Simulation summary

Task: estimate the r²SCAN with HSE06 band edges result for a N vacancy in ordered ZnSn0.5Si0.5N2 (space group Pmn21) (Wyckoff site 2a, x = 0, y = 0.68, z = 0.33).
Answer: unpaired electrons (charge +2) 1 and unpaired electrons (charge +1) 0.00

Task: estimate the r²SCAN+rVV10 with HSE06 band edges result for a Sn vacancy in SnCdAg2SeS3 (space group Cm).
Answer: unpaired electrons (charge +2) 0.00, unpaired electrons (charge +1) 1 and unpaired electrons (charge 0) 0.00

Q: What does r²SCAN+rVV10 with HSE06 band edges give for a substitutional Br impurity at the Se site in AlCuP2Se6 (space group R3) (Wyckoff position 9b at (0.01, 0.35, 0.15))?
A: The unpaired electrons (charge +1) is 0.00, the unpaired electrons (charge 0) is 1 and the unpaired electrons (charge -1) is 0.00.

Q: What does r²SCAN with HSE06 band edges give for the N self-interstitial in WZn3N4 (space group Pmn21) (remark: further charges may be stable)?
A: The unpaired electrons (charge +3) is 0.00, the unpaired electrons (charge +2) is 1, the unpaired electrons (charge +1) is 0.00, the unpaired electrons (charge 0) is 1, the unpaired electrons (charge -1) is 0.00 and the unpaired electrons (charge -3) is 0.00.

Task: estimate the r²SCAN with HSE06 band edges result for N on Si's site in orthorhombic MgSiN2 (space group Pna21).
Answer: unpaired electrons (charge +1) 0.00, unpaired electrons (charge 0) 1, unpaired electrons (charge -1) 0.00, unpaired electrons (charge -2) 1 and unpaired electrons (charge -3) 0.00

Task: estimate the r²SCAN+rVV10 with HSE06 band edges result for a S antisite on the Cd site in ordered CdSe0.25S0.75 (space group Pmn21) (Wyckoff site 2a, x = 0, y = 0.82, z = 0.48).
Answer: unpaired electrons (charge +2) 0.00, unpaired electrons (charge +1) 1, unpaired electrons (charge 0) 0.00, unpaired electrons (charge -1) 1 and unpaired electrons (charge -2) 0.00

Task: estimate the r²SCAN with HSE06 band edges result for Mn on Ge's site in BeCdGe2P4 (space group I-4) (site 2d at 0 0.5 0.75).
Answer: unpaired electrons (charge +1) 2, unpaired electrons (charge 0) 3, unpaired electrons (charge -1) 4 and unpaired electrons (charge -2) 5

Q: What does r²SCAN with HSE06 band edges give for the Al self-interstitial in ordered Ga0.25Al0.75N (space group Cm) (remark: further charges may be stable)?
A: The unpaired electrons (charge +3) is 0.00, the unpaired electrons (charge +1) is 0.00, the unpaired electrons (charge 0) is 1 and the unpaired electrons (charge -1) is 0.00.

Q: What does r²SCAN+rVV10 with HSE06 band edges give for Sn on Cd's site in Cs2CdSn3Se8 (space group P212121)?
A: The unpaired electrons (charge +2) is 0.00, the unpaired electrons (charge +1) is 1 and the unpaired electrons (charge 0) is 0.00.

Task: estimate the r²SCAN with HSE06 band edges result for a substitutional S impurity at the O site in CaSe2O5 (space group Pbca) (8c lattice site at (0.24, 0.13, 0.77) in reduced coordinates) (remark: further charges may be stable).
Answer: unpaired electrons (charge +2) 0.00, unpaired electrons (charge +1) 1 and unpaired electrons (charge 0) 0.00

Q: What does r²SCAN with HSE06 band edges give for a N vacancy in Al7BN8 (space group Cm) (Wyckoff site 2a, x = 0.42, y = 0, z = 0.67)?
A: The unpaired electrons (charge +3) is 0.00, the unpaired electrons (charge +2) is 1, the unpaired electrons (charge +1) is 0.00, the unpaired electrons (charge 0) is 1 and the unpaired electrons (charge -1) is 0.00.

Task: estimate the r²SCAN with HSE06 band edges result for a substitutional W impurity at the Nb site in Nb2MgBa3O9 (space group P-3m1) (remark: further charges may be stable).
Answer: unpaired electrons (charge +1) 0.00 and unpaired electrons (charge 0) 1

Q: What does r²SCAN with HSE06 band edges give for a Na vacancy in NASICON-type NaHf2As3O12 (remark: further charges may be stable)?
A: The unpaired electrons (charge 0) is 1 and the unpaired electrons (charge -1) is 0.00.

Q: What does r²SCAN with HSE06 band edges give for a substitutional Zr impurity at the La site in La2SrS2F4 (space group I4/mmm) (remark: further charges may be stable)?
A: The unpaired electrons (charge +1) is 0.00 and the unpaired electrons (charge 0) is 1.

Task: estimate the r²SCAN with HSE06 band edges result for interstitial F in KLiYF5 (space group P21/c).
Answer: unpaired electrons (charge +1) 0.00, unpaired electrons (charge 0) 1 and unpaired electrons (charge -1) 0.00

Task: estimate the r²SCAN with HSE06 band edges result for N on F's site in Y(CN2)F (space group P21/m).
Answer: unpaired electrons (charge +2) 0.00, unpaired electrons (charge +1) 1, unpaired electrons (charge 0) 0.00, unpaired electrons (charge -1) 1 and unpaired electrons (charge -2) 0.00